{"formula": "olivine lithium iron arsenate", "xc": "r2SCAN+U", "mean electron mass [electron masses]": 0.48}
{"formula": "Ba3OSeS", "sg": "P2_1/m", "xc": "r2SCAN+rVV10", "mean electron mass [electron masses]": 0.71}
{"formula": "HgCd2Te2Se", "sg": "Cmc2_1", "xc": "r2SCAN+rVV10", "mean electron mass [electron masses]": 0.07}
{"formula": "magnesium manganese oxide (MgMn2O8)", "sg": "P-3m1", "xc": "HLE17", "mean electron mass [electron masses]": 3.79}
{"formula": "Ca2Ag2F7", "sg": "C2/m", "xc": "DFT (r2SCAN)", "mean electron mass [electron masses]": 15.00}
{"formula": "Ba3Si2P4", "sg": "C2/c", "xc": "r2SCAN+rVV10", "mean electron mass [electron masses]": 0.39}
{"formula": "Ba2MnTeO6", "sg": "Fm-3m", "xc": "r2SCAN+U", "mean electron mass [electron masses]": 0.36}
{"formula": "rubidium potassium indium chloride (RbK2InCl6)", "sg": "R3", "xc": "r2SCAN+rVV10", "mean electron mass [electron masses]": 0.83}
{"formula": "C15H14F3N3O3", "sg": "P-1", "xc": "r2SCAN+rVV10", "mean electron mass [electron masses]": 9.30}
{"formula": "sodium zinc molybdenum fluoride (NaZnMoF6)", "sg": "P-31c", "xc": "r2SCAN+U", "mean electron mass [electron masses]": 0.64}
{"formula": "sodium technetium bromide (Na3TcBr7)", "sg": "Cm", "xc": "r2SCAN+rVV10", "mean electron mass [electron masses]": 9.10}
{"formula": "CuInAt4", "sg": "I-4", "xc": "r2SCAN+rVV10", "mean electron mass [electron masses]": 0.21}
{"formula": "51R-silicon carbide", "case": "+1.2% uniaxial strain parallel to [0001]", "experiment": "unstrained SiC (alpha, wurtzite, P63mc): electron mass 0.6 m_e (300 K)", "xc": "DFT (PBEsol)", "remark": "doubtful", "mean electron mass [electron masses]": 0.49}
{"formula": "barium indium phosphide (BaIn2P2)", "sg": "P2/m", "xc": "r2SCAN+rVV10", "mean electron mass [electron masses]": 0.28}
{"formula": "Sr3Ca5Mn5Ti3O24", "sg": "P1", "xc": "r2SCAN+U", "mean electron mass [electron masses]": 0.56}
{"formula": "magnesium vanadium fluoride (MgVF6)", "sg": "C2", "xc": "r2SCAN+U", "mean electron mass [electron masses]": 16.00}
{"formula": "cesium rubidium zinc antimonide (CsRbZn2Sb2)", "sg": "P-3m1", "xc": "r2SCAN+rVV10", "mean electron mass [electron masses]": 0.41}
{"formula": "C4H14Br4N2Pd", "sg": "P2_1/c", "xc": "r2SCAN+rVV10", "mean electron mass [electron masses]": 1.10}
{"formula": "strontium yttrium copper oxide (Sr2YCu3O6)", "sg": "P4/mmm", "xc": "DFT (r2SCAN)", "mean electron mass [electron masses]": 1.00}
{"formula": "copper magnesium vanadium oxide (Cu2MgV2O8)", "sg": "P2_1/c", "xc": "DFT (r2SCAN)", "mean electron mass [electron masses]": 25.00}
{"formula": "Na2LiBO3", "sg": "C2", "xc": "DFT (r2SCAN)", "mean electron mass [electron masses]": 0.53}
{"formula": "Ba5Bi5O13", "sg": "C2", "xc": "DFT (r2SCAN)", "mean electron mass [electron masses]": 0.90}
{"formula": "MgBeSe2", "sg": "I-42d", "xc": "DFT (LDA)", "mean electron mass [electron masses]": 0.38}
{"formula": "KIBr2", "sg": "R-3m", "xc": "hybrid DFT (HSE06)", "mean electron mass [electron masses]": 0.78}